DFT results

- orthorhombic TaLiO3 (Pnma), at 3 GPa: HSE06+BSE binding energy E_b of the lowest-energy direct exciton 0.538 eV, n_BSE(589 nm) 2.223; vs measured: TaLiO3 (R3c) at ambient pressure: refractive index = 2.18 (single crystal, at 633 nm, listed as n0)
- trigonal InScSe2O8 (P-3m1): HSE06+BSE (remark: doubtful: the result may have an error that comes from the set-up or the analysis) binding energy E_b of the lowest-energy direct exciton 0.891 eV, lowest dipole-allowed exciton energy 3.308 eV
- Y2CrAlO6 (P4/mmm): HSE06+BSE (remark: not the ground state) binding energy E_b of the lowest-energy direct exciton 2.288 eV
- HfThCl8 (I-4m2), +1% biaxial strain in the (110) plane: HSE06+BSE (remark: doubtful) binding energy E_b of the lowest-energy direct exciton 0.840 eV, lowest dipole-allowed exciton energy 4.148 eV, n_BSE(589 nm) 2.164